Computed values

r2SCAN gives Al11Y (I41/amd, No. 141) an imaginary dielectric function ε2 (interband only) at 0.5 eV of 265, an imaginary dielectric function ε2 (interband only) at 0.75 eV of 163, an imaginary dielectric function ε2 (interband only) at 1 eV of 109, an imaginary dielectric function ε2 (interband only) at 1.25 eV of 74, an imaginary dielectric function ε2 (interband only) at 1.5 eV of 50 and an imaginary dielectric function ε2 (interband only) at 2 eV of 25.
r2SCAN gives SnNi4 (Imma, No. 74) a total spin magnetization with SOC of 1.34 μB per formula unit.
r2SCAN predicts that WMnB (Pmma) has a bulk modulus of 273 GPa.
r2SCAN predicts that CdCu2SiTeSe3 (Cm, No. 8) has a mean net atomic charge of Cu from Bader analysis of 0.37 e, a mean net atomic charge of Cd from Bader analysis of 0.76 e, a mean net atomic charge of Si from Bader analysis of 1.74 e, a mean net atomic charge of Te from Bader analysis of -0.47 e and a mean net atomic charge of Se from Bader analysis of -0.92 e.
r²SCAN+rVV10 with HSE06 band edges gives a vertical MoSeS/Mo0.75W0.25S2 heterostructure of monolayers (remark: this method failed a lab check: barrier for holes) a valence band offset (bottom layer relative to the top layer) of 0.131 eV.
HSE06 gives Ca incorporated on the Al sublattice next to Ti incorporated on the Al sublattice in α-Al2O3 an ε(-/2-) − Ev of 6.73 eV and an Ec − ε(-/2-) of 1.38 eV.
r²SCAN+rVV10 predicts that orthorhombic BaZnOS(010) on top of tetragonal BaTiO3(100) has a separation work of 0.634 J m-2, a minimum interfacial distance of 2.58 angstrom and an interfacial dipole shift of -0.397 eV.
r2SCAN predicts that sodalite-type Al6Ca4O12Te has a first-order pressure coefficient of the electronic gap of 61.1 meV/GPa, a calculated V(dE_g/dV) of -5.73 eV, a calculated slope of the minimum direct gap vs. ln(V/V0) of -5.70 eV and a modulus of hydrostatic compression of 93.8 GPa.
HSE06 gives dolomite-type BaTiB2O6 (R-3, No. 148) an optical permittivity ε_opt of 3.55, a refr. index of 1.88, a linear birefringence of 0.194, a below-gap reflectance of 0.094 and a high-frequency polarizability α∞ of 13.2 Å³ per formula unit.
r²SCAN+rVV10 predicts that C11H10Cu2I2N2S (P-1, No. 2) has an electron affinity EEA of the free-standing monolayer of 2.20 eV, an overall nucleus-to-nucleus thickness of the 2D sheet of 10.70 angstrom, an interlayer distance in the bulk crystal of 7.84 angstrom and a distance of closest approach between atoms of different layers of 2.33 angstrom.
BLYP predicts that CaC2 (I4/mmm, No. 139) has a calculated direct band gap of 2.67 eV.
r²SCAN+rVV10 predicts that GaHg2AgSe4 (I-42m, No. 121) (remark: without LO-TO splitting) has a top zone-centre optical mode of 239 cm-1.